| Formula | Symmetry | Theory | Result |
|---|---|---|---|
| Ta5Mo4Pt | P4/mmm | PET-MAD-S 1.6 (machine-learned potential) | conventional cell volume (10 atoms) 167.5 Å³; volume per atom 16.75 Å³ |
| NiMo | Pm-3m | vdW-DF-cx | conventional cell volume (Z = 1) 26.01 Å³; volume per atom 13.01 Å³ |
| LaPbBi2 | P4/mmm | HSE | conventional cell volume 123.6 Å³; number of atoms in the cell 4 |
| RbKZnTe | F-43m | MS-B86bl | conventional cell volume 654.8 Å³; number of formula units Z 4 |
| hafnium nitride (HfN) | P63/mmc | SevenNet-0 (machine-learned potential) | conventional cell volume 46.79 Å³; number of formula units Z 2 |
| Cs2Na3LiP2 | Pm | WC | conventional cell volume 235.8 Å³; number of formula units Z 1 |
| SrSWO6 | P3 | GGA-PBEsol | conventional cell volume (Z = 1) 128.3 Å³ |
| SiH2 | P21/m | r2SCAN+rVV10 | conventional cell volume 400.2 Å³; number of formula units Z 10 |
| Ca2AsI | R-3m | GGA-PBE | conventional cell volume (hexagonal axes) 377.3 Å³; number of formula units Z 3 |
| MgAu2Al | P63/mmc | PET-OMAD-S (machine-learned potential) | conventional cell volume (Z = 2) 140.8 Å³ |
| CSi7 | R3m | GFN1-xTB (tight binding) | conventional cell volume (hexagonal axes, Z = 3) 462.8 Å³; volume per atom 19.28 Å³ |
| MnW16ReS36 | Pm | r2SCAN+rVV10 | conventional cell volume 975.2 Å³; number of formula units Z 1 |